We ran r2SCAN on Mg6NiCu5 in Immm and found that its intraband plasma frequency is 7.11 eV, its root-mean-square Fermi velocity is 9.38 ×10⁵ m/s, its ρ_0 × λ is 9.45 ×10⁻¹⁶ Ω m², its lowest plasma frequency ω_p is 6.89 eV, its maximum Drude plasma frequency is 7.27 eV and its best-axis ρλ is 9.17 ×10⁻¹⁶ Ω m².

When Sr4O(SeO3)Se2 in Pm is calculated with r2SCAN, the hole effective mass along the a axis is 0.36 m0, the hole effective mass along the b axis is 8.1 m0 and the effective hole mass along the ab-plane normal is 38 m0.

When In5Se in C2/m is calculated with r2SCAN, the elastic stiffness constant C11 is 83.1 GPa, the elastic stiffness constant C12 is 8.7 GPa, the elastic stiffness constant C13 is 17.5 GPa, the elastic stiffness constant C22 is 48.8 GPa, the elastic stiffness constant C23 is 31.8 GPa and the elastic stiffness constant C33 is 49.4 GPa.

When Pd3TeS3Se2 in P3m1 is calculated with rVV10, the average volume per atom is 20.2 Å3/atom.

When ScPt2B in P6222 is calculated with r2SCAN, the average Bader volume of Sc is 10.6 Å^3, the average Bader volume of Pt is 21.6 Å^3 and the average Bader volume of B is 6.5 Å^3.

When TaCo4Au in F-43m (spins ferromagnetic) is calculated with HSE06, the calculated energy gap is 0.00 eV.

We ran SOGGA on CoNiAg2 in P-6m2 and found that its E_f is 0.38 eV per atom.

When RbMg2Cl5 in Cmcm is calculated with r2SCAN+rVV10, the average volume per atom is 24.0 Å3/atom.